DFT-r2SCAN predicts that α-Si3N4 has a unit cell volume of 292.6 Å³ and a number of atoms in the cell of 28. DFT-r2SCAN predicts that Fr4ZnAs2 (#166) has a unit cell volume (hexagonal axes, Z = 3) of 1011 Å³ and a volume per atom of 48.16 Å³. DFT (LDA) gives BaAgBi (#194) a unit cell volume (6 atoms) of 185.3 Å³. DFT-r2SCAN predicts that HfAsTe (Immm) has a unit cell volume (12 atoms) of 270.0 Å³. DFT-r2SCAN gives rhombohedral La2NiMnO6 (R-3) a unit cell volume (hexagonal axes) of 346.2 Å³ and a number of atoms in the cell of 30. DFT-r2SCAN predicts that TiPt2CoGe2 (#187) (remark: doubtful) has a cell volume V of 88.41 Å³, a number of formula units Z of 1 and a volume per atom of 14.74 Å³. r2SCAN+rVV10 predicts that Cd2Pb2As3P (#5) has a conventional cell volume of 460.3 Å³ and a number of formula units Z of 2. DFT-r2SCAN predicts that YCrSiO5 (#15) has a cell volume (32 atoms) of 356.8 Å³. DFT-r2SCAN predicts that Sr3Co2O6 (#71) has a volume of the unit cell (Z = 2) of 295.9 Å³. OFR2 gives PdAuAgSn2 (P3m1) a cell volume V (Z = 1) of 100.9 Å³. rev-vdW-DF2 gives AuAlN2 (R3m) a unit cell volume (hexagonal axes, 12 atoms) of 150.1 Å³. DFT-HSE06 gives MgHF (I41md) a unit cell volume of 254.8 Å³, a number of atoms in the cell of 24 and a volume per atom of 10.62 Å³. rev-vdW-DF2 gives Al2CTe (#160) a conventional cell volume (hexagonal axes) of 234.7 Å³ and a number of atoms in the cell of 12. DFT-r2SCAN gives PrNi2Sb2 (#129) a unit cell volume of 199.3 Å³ and a number of atoms in the cell of 10. Stillinger-Weber (force field) gives Cd4Hg3S6Se (#160) a unit cell volume (hexagonal axes, 42 atoms) of 1065 Å³ and a volume per atom of 25.35 Å³. MACE-MPA-0+D3(BJ) (machine-learned potential) gives Na3Sr3As2Sb (P-62m) a cell volume (Z = 1) of 246.4 Å³ and a volume per atom of 27.38 Å³. MACE-MPA-0 (machine-learned potential) gives Sr2AuGa (#38) (remark: doubtful: it relaxed to a cell whose proportions differ from the given one's by over 8%) a unit cell volume of 245.9 Å³, a number of formula units Z of 2 and a volume per atom of 30.73 Å³. DFT-r2SCAN gives Pr6O8Se (#162) a unit cell volume (Z = 1) of 263.9 Å³ and a volume per atom of 17.59 Å³. rev-vdW-DF2 gives CaPbSe2 (R-3m) a unit-cell volume (hexagonal axes, Z = 3) of 332.3 Å³. vdW-DF2 predicts that Cu2PtNiAl2 (#99) has a volume of the unit cell of 85.80 Å³ and a number of formula units Z of 1. DFT-r2SCAN predicts that L11 CuNi has a volume of the unit cell (hexagonal axes) of 65.28 Å³ and a number of formula units Z of 3. SevenNet-0 (machine-learned potential) gives Co3NiCu (#160) a unit cell volume (hexagonal axes, 15 atoms) of 166.7 Å³ and a volume per atom of 11.11 Å³. r2SCAN+U gives Mn2F5 (#7) a volume of the unit cell (14 atoms) of 243.6 Å³. PET-MAD-S 1.6 (machine-learned potential) predicts that Mg3ZnS2Se2 (#139) has a unit cell volume of 299.7 Å³, a number of formula units Z of 2 and a volume per atom of 18.73 Å³. Stillinger-Weber (force field) predicts that Cd4SeSTe2 (#6) has a conventional cell volume of 478.9 Å³, a number of formula units Z of 2 and a volume per atom of 29.93 Å³. PET-OMAD-S+D3(BJ) (machine-learned potential) gives CsKS (#129) a unit cell volume (6 atoms) of 193.6 Å³. r2SCAN+D3(BJ) gives BaSbTe2F (#14) a unit cell volume of 637.4 Å³, a number of formula units Z of 4 and a volume per atom of 31.87 Å³. DFT-r2SCAN gives La2PTe (P4/mmm) a unit cell volume (Z = 1) of 124.2 Å³. DFT-PBE predicts that MgSeO3 (#198) has a unit-cell volume of 249.2 Å³, a number of formula units Z of 4 and a volume per atom of 12.46 Å³. GFN1-xTB (tight binding) gives Ag12CuAu (#65) a volume of the unit cell of 520.7 Å³ and a number of atoms in the cell of 28. DFT-r2SCAN predicts that Ca2NiRuSn4 (Amm2) has a cell volume of 348.8 Å³ and a number of atoms in the cell of 16. DFT-r2SCAN gives HfW4C5 (#166) a unit cell volume (hexagonal axes, 30 atoms) of 324.9 Å³.